[DFT-r2SCAN] CaGe(SO4)3 (No. 161), temp. 300 K: phonon frequency at 50% of cumulative κ_lat (grain size 100 nm) = 54 1/cm
[r2SCAN+rVV10] La6OsPt2Cl3 (No. 12), Mössbauer hyperfine parameters of 189Os: osmium isomer shift δIS (rel. to Ir-189 source) = -3.37 mm/s
[rSCAN] ZrSnTe (No. 129) (remark: doubtful): DOS within ~0.2 eV of EF = 0.189 states/eV per atom
[DFT-r2SCAN] K2MoO3S (No. 12): mean on-site force constant Φii of K = 34 N/m, mean on-site force constant Φii of Mo = 876 N/m, mean on-site force constant Φii of O = 246 N/m, mean on-site force constant Φii of S = 136 N/m
[DFT-r2SCAN] YbNiGa2 (No. 63): C44 = 37.5 GPa, C55 = 80.3 GPa, C66 = 29.1 GPa
[DFT-PBEsol] ScLaCuGa (F-43m): formation enthalpy = -0.3 eV/atom
[RPA on RPBE's orbitals, for r2SCAN+rVV10's lowest face] half-Heusler LiMgSb (F-43m): surface energy in the random phase approximation = 0.62 J m⁻²
[r2SCAN+rVV10] Pd3TiSe4 (No. 215): nearest-neighbour bond length d(Ti–Se) = 2.46 angstrom, nearest-neighbour bond length d(Pd–Se) = 2.48 angstrom
[DFT-r2SCAN] SrNi2RhGa4 (No. 166): volume per atom = 17 Å³ per atom
[MACE-MPA-0 (machine-learned potential)] ZnCoC4N4Se4 (No. 82): lowest optical-branch frequency at the BZ center (negative for an imaginary mode) = 32.49 1/cm
[r2SCAN + spin-orbit coupling] CaSnF6 (No. 225), conduction-band electrons: max. power factor/τ (T = 300 K) = 3.5 ×10¹⁰ W/(m K² s), max. power factor/τ (T = 600 K) = 9.4 ×10¹⁰ W/(m K² s), max. power factor/τ (T = 900 K) = 16 ×10¹⁰ W/(m K² s)
[r2SCAN+rVV10] Cs2NaLi3As2 (No. 6): nearest-neighbour bond length d(Li–As) = 2.57 angstrom, nearest-neighbour spacing d(Li–Li) = 2.66 angstrom, nearest-neighbour bond length d(Na–As) = 2.81 angstrom, nearest-neighbour bond length d(Cs–Li) = 3.43 angstrom
[r2SCAN+rVV10] diantimony triselenide (No. 43): energy spacing of the two uppermost valence bands = 0.28 eV
[DFT-r2SCAN] cadmium(II) telluride, Co hopping between interstitial positions, doubly positive, unpaired electrons: 3: energy barrier for three-dimensional migration = 0.74 eV
[r2SCAN+rVV10] P63/mmc Ti2AlC(0001) on Fd-3m Pd13Te3(111): work of separation (WoS) = 4.65 J m⁻², shortest nearest-neighbour distance across the interface = 2.61 angstrom, contact potential across the interface = 0.11 eV
[DSH] SrBeSbH (No. 156), Sn-for-Sb substitution, 1 of 9 replaced: calculated largest spacing between adjacent energy levels near the Fermi level = 1.030 eV, calculated gap between the highest occupied and lowest unoccupied levels = 0.356 eV, total spin magnetic moment of the cell = 1 μB, maximum local spin moment = 0.192 μB
[the study of a defect (r2SCAN, along one configuration coordinate)] Zn2SnS4 (I-4), Cu on Zn's site: full width at half maximum of the defect emission at room temperature = 0.27 eV, HR factor of the defect = 7.8
[r2SCAN+rVV10] InMo3Se3 (No. 176): average Bader volume of In = 26.5 Å3, average Bader volume of Mo = 14.4 Å3, average Bader volume of Se = 27.9 Å3
[DFT-r2SCAN] Ca2ZrO4 (No. 55), neutral Ca-site vacancy, at the Ca-rich extreme: formation energy before relaxation = 10.96 eV
[DFT-r2SCAN] SnGe3O8 (No. 71), temp. 600 K: heat-carrier mean free path (median) = 17 nm, median heat-carrier speed = 4.1 km s⁻¹, median heat-carrier lifetime = 4.0 ps
[DFT-HSE06] VMoP2 (P-3m1): formation enthalpy = -0.8 eV/atom
[DFT-r2SCAN] silver vanadium trioxide (No. 148), temp. 300 K: phonon frequency at 50% of cumulative κ_lat (grain size 100 nm) = 61 1/cm, phonon frequency at 90% of cumulative κ_lat (grain size 100 nm) = 303 1/cm
[DFT-r2SCAN] LuCu2O4 (No. 88): vibrational free energy at 50 K = 65 meV/atom, vibrational free energy at 100 K = 63 meV/atom, vibrational free energy at 200 K = 55 meV/atom, vibrational free energy at 298 K = 38 meV/atom, vibrational free energy at 600 K = -48 meV/atom, vibrational free energy at 1000 K = -218 meV/atom
[DFT (LDA)] rock salt lanthanum monosulphide: DOS within ~0.2 eV of EF = 0.567 states/eV per atom, average electron speed at the Fermi level = 6.962 10⁵ m/s
[DFT-r2SCAN] MnRh4CuAl2 (P4/mmm): mean Bader charge on manganese atoms = 0.87 e, mean Bader charge on rhodium atoms = -1.25 e, mean Bader charge on copper atoms = 0.18 e, mean Bader charge on aluminum atoms = 1.98 e
[DFT-r2SCAN] defect wurtzite C2HN3: C11 = 620 GPa, C12 = 76.4 GPa, C13 = 97.7 GPa, C22 = 571 GPa, C23 = 69.5 GPa, C33 = 845 GPa
[DFT-r2SCAN] V3Rh4Ga (P21): D(EF) = 0.47 per eV per atom
[r2SCAN+rVV10] SrAgPb2Cl8 (No. 10): luminous transmittance of a 10 nm thick film = 89 %, spectral width of the indefinite-permittivity range = 0.90 eV, average interband dielectric loss factor ε″ over the 800–2500 nm band = 0.74
[DFT-r2SCAN] LaPt3Ge (No. 107): orbital-resolved DOS at EF for La 5d (eV⁻¹ per La atom) = 0.62, orbital-resolved DOS at EF for La 4f (eV⁻¹ per La atom) = 0.098, orbital-resolved DOS at EF for Pt 5d (eV⁻¹ per Pt atom) = 0.28, orbital-resolved DOS at EF for Ge 4s (eV⁻¹ per Ge atom) = 0.082, orbital-resolved DOS at EF for Ge 4p (eV⁻¹ per Ge atom) = 0.40
[derived from HSE06, and from the study of doping limits (r2SCAN+rVV10, against HSE06's band edges)] Sr4PI5 (No. 12): energy difference between the n-type and p-type doping limits = 2.91 eV
[r2SCAN+rVV10] Tm3Sb (No. 86): imaginary part of the interband dielectric function at 0.5 eV = 57, imaginary part of the interband dielectric function at 0.75 eV = 39, imaginary part of the interband dielectric function at 1 eV = 26, imaginary part of the interband dielectric function at 1.25 eV = 20, imaginary part of the interband dielectric function at 1.5 eV = 18, imaginary part of the interband dielectric function at 2 eV = 13
[HSE06+D3] Fe2PdS4 (No. 14): formation enthalpy = -0.5 eV/atom